{"formula": "boron monosulfide", "sg": "Fmm2", "xc": "vdW-DF3-opt2", "unit cell volume [Å³]": 220.3, "number of formula units Z": 8}
{"formula": "magnesium cadmium oxide (MgCd₂O₃)", "sg": "P3̄m1", "xc": "HSEsol", "unit cell volume (6 atoms) [Å³]": 68.82}
{"formula": "ordered In₀.₂Ga₀.₈P₀.₂As₀.₈", "sg": "R3m", "xc": "HSEsol", "unit cell volume (hexagonal axes, 30 atoms) [Å³]": 685.0}
{"formula": "Rh-Ga compound Rh₂Ga₅", "sg": "C2/c", "xc": "r2SCAN", "unit cell volume (Z = 4) [Å³]": 444.1}
{"formula": "tungsten iron phosphide (WFe₅P₃)", "sg": "Amm2", "xc": "r2SCAN", "unit cell volume (18 atoms) [Å³]": 216.2}
{"formula": "gallium telluride (Ga₂Te)", "sg": "P4₂/ncm", "xc": "r²SCANh", "unit cell volume [Å³]": 340.3, "number of formula units Z": 4}
{"formula": "lanthanum platinum palladium phosphide (La₂PtPdP₂)", "sg": "P6̄m2", "xc": "SOGGA", "unit cell volume (Z = 1) [Å³]": 121.2}
{"formula": "In₄AsN₃", "sg": "Pm3̄m", "xc": "r2SCAN", "unit cell volume [Å³]": 123.4, "number of formula units Z": 1}
{"formula": "silicon dioxide", "sg": "Fdd2", "xc": "r²SCAN0", "unit cell volume [Å³]": 624.0, "number of formula units Z": 16}
{"formula": "GaAlAs2", "sg": "Pmc21", "xc": "PBEsol", "unit cell volume [Å³]": 182.4, "number of formula units Z": 2}
{"formula": "scandium hafnium arsenide (Sc₅HfAs₆)", "sg": "C2/m", "xc": "r2SCAN", "unit cell volume [Å³]": 487.2, "number of formula units Z": 2}
{"formula": "barium niobium vanadium oxide (Ba₃NbV₂O₉)", "sg": "P1", "xc": "PBE+U", "unit cell volume [Å³]": 420.3, "number of formula units Z": 2}